DFT results

vdW-DF-C09 run on SrIn2 in I4_1/amd finished: unit-cell volume (Z = 4) = 378.6 Å³, volume per atom = 31.55 Å³
r2SCAN run on CsNO3 in R32 finished: unit-cell volume (hexagonal axes) = 348.9 Å³, number of atoms in the cell = 15, volume per atom = 23.26 Å³
r2SCAN+rVV10 run on RbBeB3O6 in P1 finished: unit-cell volume (11 atoms) = 130.5 Å³
r2SCAN+rVV10 run on Fr2PdI2Cl4 in I4/mmm finished: unit-cell volume (18 atoms) = 591.8 Å³
r2SCAN run on AgNi3Al4 in Cmmm finished: unit-cell volume (Z = 2) = 204.5 Å³
revPBE+D3 run on spinel ZnSc2S4 finished: unit-cell volume = 1114 Å³, number of formula units Z = 8
r2SCAN run on ZnIn2GaSn2 in Ibam finished: unit-cell volume (Z = 4) = 590.2 Å³
r2SCAN run on Ni6BeP2 in P-62m finished: unit-cell volume = 92.52 Å³, number of atoms in the cell = 9
r2SCAN+rVV10 run on Zn2AsI in I-42d finished: unit-cell volume = 428.2 Å³, number of formula units Z = 4
PBE run on fluorite CaF2 finished: unit-cell volume (Z = 4) = 167.8 Å³
r2SCAN+rVV10 run on FrRb3Na2Bi2 in P3m1 finished: unit-cell volume (8 atoms) = 353.7 Å³, volume per atom = 44.21 Å³
vdW-DF-cx run on Hg4Se3S in Amm2 finished: unit-cell volume (16 atoms) = 482.7 Å³
SevenNet-0 (machine-learned potential) run on Ba3Ru2O7 in I4/mmm finished: unit-cell volume = 359.3 Å³, number of formula units Z = 2
SevenNet-0 (machine-learned potential) run on Mg6Se4TeS in Cm finished: unit-cell volume (24 atoms) = 656.7 Å³
PBEsol run on MgHgZn2Te4 in Aem2 finished: unit-cell volume = 986.2 Å³, number of formula units Z = 4
LDA run on TaAl2 in I4/mmm finished: unit-cell volume = 95.63 Å³, number of atoms in the cell = 6, volume per atom = 15.94 Å³
SCAN run on cubic CdTe finished: unit-cell volume (Z = 4) = 277.8 Å³, volume per atom = 34.72 Å³
revTPSS run on Mg3ZnO4 in P-6m2 finished: unit-cell volume = 89.94 Å³, number of formula units Z = 1
r2SCAN run on Mg2SeS in R-3m finished: unit-cell volume (hexagonal axes) = 227.0 Å³, number of formula units Z = 3, volume per atom = 18.92 Å³
r2SCAN run on AgBTe2 in I-42d finished: unit-cell volume = 388.6 Å³, number of atoms in the cell = 16
r2SCAN run on VMnFeGe in F-43m finished: unit-cell volume = 208.0 Å³, number of formula units Z = 4
r2SCAN run on GdAgAu in Imm2 finished: unit-cell volume = 264.2 Å³, number of atoms in the cell = 12
r2SCAN+rVV10 run on ScIn2Se2 in R-3m finished: unit-cell volume (hexagonal axes, Z = 3) = 383.1 Å³
r2SCAN+rVV10 run on NiCN2 in R-3m finished: unit-cell volume (hexagonal axes, Z = 3) = 116.4 Å³